Simulation summary

Within r2SCAN with HSE06 band edges, K on Cs's site in Cs(NH3)NH2 (space group Pnma) is found to have a zero-phonon line (ZPL) for electron capture at q = +1 of 3.04 eV, a Franck-Condon shift dFC for capture of an electron by a center of charge +1 of 1.22 eV, an average phonon energy for electron capture in charge state +1 of 77 meV, a classical CC-diagram barrier to nonradiative electron trapping by a defect of charge +1 of 0.69 eV, a luminescence peak if a centre of charge +1 captures an electron radiatively of 1.83 eV and a PL FWHM (300 K, electron capture, initial charge +1) of 0.76 eV.

tetragonal disilicon carbide (Si₂C) (space group I4̄m2, tetragonal) was studied in PBEsol, where its volume per atom equals 12.8 Å^3/atom.

In experiments on NbC (Fm-3m), the C11 is 620 GPa (rock salt, single crystal), the C12 is 200 GPa (rock salt, single crystal) and the C44 is 150 GPa (rock salt, single crystal). Within r2SCAN, rock-salt NbC (space group Fm-3m) is found to have an elastic modulus c11 of 679 GPa, an elastic modulus c12 of 130 GPa and an elastic modulus c44 of 182 GPa.

orthorhombic CuK₂P (space group Cmcm, orthorhombic) was studied in PBEsol, with the gap widened to HSE06's, where its high-frequency dielectric constant with the band gap corrected to the HSE06 value equals 5.5 and its static permittivity εs (HSE06-corrected band gap) equals 10.8.

The point defect Nd(La) in ZrCuSiAs-type ZnLaAsO (under the most favorable growth conditions for the defect) was studied in r2SCAN with HSE06 band edges, where its charge-state 0 formation energy (EF at the VB maximum) equals 0.02 eV.

Within HISS, tetragonal SnNi₃ (space group I4/mmm, tetragonal) is found to have a lowest zone-center optical phonon frequency (negative if imaginary) of 170.9 cm-1.

Within r2SCAN+rVV10, an AgGaS₂(101)/Li₃TaO₄(001) junction is found to have a W_sep of 0.74 J/m², a shortest film–substrate distance of 1.89 Å and an interface dipole potential of 1.68 eV.

Within PBEsol+DMFT, Mn2NiAl3 (space group P4/mmm) is found to have a maximum dynamically screened moment of a d shell in the paramagnetic state of 2.491 μB and an instantaneous d-shell moment (maximum over sites) of 2.922 μB.

Zr2Rh4Zn3 (space group C2/m) was studied in r2SCAN, where its interband imaginary permittivity ε″ at 0.5 eV equals 46, its interband imaginary permittivity ε″ at 0.75 eV equals 39, its interband imaginary permittivity ε″ at 1 eV equals 36, its interband imaginary permittivity ε″ at 1.25 eV equals 34, its interband imaginary permittivity ε″ at 1.5 eV equals 25 and its interband imaginary permittivity ε″ at 2 eV equals 21.

trigonal SnYCsBr₆ (space group P312, trigonal) was studied in r2SCAN+rVV10 shifted to the HSE06 gap, where its ordinary refractive index at 589 nm equals 1.96 and its refractive index nc at 589 nm equals 1.89.

Within r2SCAN+rVV10 shifted to the HSE06 gap, hexagonal MoWSe₂S₂ (space group P6̄m2, hexagonal) is found to have a static index of refraction (electronic only) of 3.52, an electronic dielectric constant of 12.4, a n at 589 nm of 4.38, a long-wavelength birefringence of 0.747, a birefringence at 589 nm of 1.484 and a direct absorption edge (α = 1 μm⁻¹) of 1.81 eV.

Within r2SCAN, Ag2CdSiSeS3 (space group Cm) is found to have a maximum longitudinal piezoelectric stress coefficient of 0.36 C m⁻², a maximum longitudinal piezoelectric coefficient d33* of 9.0 pC/N, a maximum shear piezoelectric charge constant of 17.7 pC/N, a hydrostatic charge coefficient dh (absolute value) of 0.8 pC/N, a longitudinal g_max of 103 mV m/N and a largest electromechanical coupling k_t² of 1.7 %.